DFT results

We ran AM05 on cubic CaZn (space group Pm-3m) and found that its conventional cell volume (2 atoms) is 47.85 Å³ and its volume per atom is 23.93 Å³.